Simulation summary

[r2SCAN+SOC] BaRh3B2 (space group P6/mmm), +1% biaxial strain in the (0001) plane: density of states within about 0.2 eV of the Fermi level = 0.281 states/eV per atom, energy relative to the unstrained cell = 3.406 meV/atom, mean in-plane stress, positive in tension = 3.827 GPa
[SOGGA] InCu (space group P63/mmc): density of states within about 0.2 eV of the Fermi level = 0.437 states/eV per atom, mean Fermi velocity = 10.37 10⁵ m/s
[DFT-r2SCAN] La8AgCu2 (010) (space group C2/m), film 7.7 angstroms in thickness: density of states within about 0.2 eV of the Fermi level = 1.255 states/eV per atom
[DFT-PBEsol] VRu3 (space group I4/mmm): density of states within about 0.2 eV of the Fermi level = 1.101 states/eV per atom, mean Fermi velocity = 4.266 10⁵ m/s
[WC] CdLaAuGa (space group F-43m): density of states within about 0.2 eV of the Fermi level = 0.406 states/eV per atom
[SCAN] Ti2Pd3NiGe3 (space group Amm2), -2.25% (001) biaxial strain: density of states within about 0.2 eV of the Fermi level = 0.849 states/eV per atom
[DFT-HSE06] CoNiRu6 (space group Cmmm): density of states within about 0.2 eV of the Fermi level = 0.644 states/eV per atom, spin polarisation near the Fermi level = -6.41 %, largest spin moment on one atom = 2.259 μB
[DFT-PBEsol] CsCl-type CoSi (space group Pm-3m): density of states within about 0.2 eV of the Fermi level = 0.903 states/eV per atom, mean Fermi velocity = 2.575 10⁵ m/s, spin polarisation near the Fermi level = -53.08 %, largest spin moment on one atom = 0.476 μB
[DFT-PBEsol] AlHf4N4 (space group I4/m): density of states within about 0.2 eV of the Fermi level = 0.418 states/eV per atom
[DFT (LDA)] MgSm3Y2 (space group P4/mmm): density of states within about 0.2 eV of the Fermi level = 6.690 states/eV per atom, spin polarisation near the Fermi level = 79.95 %, largest spin moment on one atom = 5.731 μB
[r2SCAN+SOC] HfIr2In (space group I4/mmm): density of states within about 0.2 eV of the Fermi level = 0.222 states/eV per atom, mean Fermi velocity = 8.772 10⁵ m/s
[DFT-r2SCAN] PtAu2 (space group C2/m), ε = +2.4% along [100], all other strain components zero: density of states within about 0.2 eV of the Fermi level = 0.470 states/eV per atom, energy relative to the unstrained cell = 6.396 meV/atom, uniaxial stress, positive in tension = 4.816 GPa
[DFT-PBEsol] TiCu3 (space group P63/mmc), with the lattice vectors of TiRh3: density of states within about 0.2 eV of the Fermi level = 1.043 states/eV per atom
[optPBE-vdW] Fe5Ga (space group P4/mmm): density of states within about 0.2 eV of the Fermi level = 0.882 states/eV per atom, spin polarisation near the Fermi level = -33.10 %, largest spin moment on one atom = 2.475 μB
[TASK] CdSn3Te4 (space group P4/mmm): density of states within about 0.2 eV of the Fermi level = 0.087 states/eV per atom